DFT results

With SevenNet-0 (machine-learned potential), we obtain for Ga4Al3PAs6 (R3m, No. 160) a volume of the unit cell (hexagonal axes) of 974.5 Å³ and a number of formula units Z of 3. Calculations on Mn2W5 (C2/m) with r²SCAN yield a volume of the unit cell of 210.4 Å³ and a number of formula units Z of 2. Calculations on NbW2Ge2Si4 (Fmm2, No. 42) with r²SCAN yield a volume of the unit cell (Z = 4) of 516.0 Å³. Calculations on ZnCd3S2Se2 (P3m1, No. 156) with GGA-PBEsol yield a volume of the unit cell of 200.2 Å³ and a number of formula units Z of 1. Calculations on YGe2 (Cmcm, No. 63) with r²SCAN yield a volume of the unit cell (Z = 4) of 257.3 Å³. Calculations on TlRu11O44(IO3) (P1, No. 1) with optB86b-vdW yield a volume of the unit cell of 960.0 Å³, a number of atoms in the cell of 60 and a volume per atom of 16.00 Å³. With HSE, we obtain for Rh2Ni2MgIn3 (Fmmm, No. 69) a volume of the unit cell (32 atoms) of 495.1 Å³. Calculations on LiSbSe2 (R-3m, No. 166) with r²SCAN yield a volume of the unit cell (hexagonal axes) of 278.6 Å³ and a number of atoms in the cell of 12. Calculations on Rb2CoF4 (I4/mmm) with GGA-PBEsol yield a volume of the unit cell (14 atoms) of 229.0 Å³ and a volume per atom of 16.36 Å³. Calculations on C2GeSi (R3m) with r2SCAN+rVV10 yield a volume of the unit cell (hexagonal axes) of 287.7 Å³ and a number of atoms in the cell of 24. With r2SCAN+rVV10, we obtain for MgGaSbTe (Pmm2, No. 25) a volume of the unit cell of 616.8 Å³, a number of formula units Z of 5 and a volume per atom of 30.84 Å³. With r²SCAN, we obtain for KNaMg2H6 (Fm-3m) a volume of the unit cell of 476.8 Å³ and a number of atoms in the cell of 40. With HSE, we obtain for CuCoP (F-43m, No. 216) a volume of the unit cell of 144.8 Å³, a number of atoms in the cell of 12 and a volume per atom of 12.06 Å³. With MACE-MPA-0 (machine-learned potential), we obtain for CSiO4 (P-3m1, No. 164) a volume of the unit cell of 165.2 Å³, a number of atoms in the cell of 12 and a volume per atom of 13.76 Å³. Calculations on Tl5In(PO4)2 (P1, No. 1) with r2SCAN+rVV10 yield a volume of the unit cell (Z = 1) of 295.2 Å³. Calculations on CuPtTe2 (P-3m1) with r²SCAN yield a volume of the unit cell (4 atoms) of 84.68 Å³.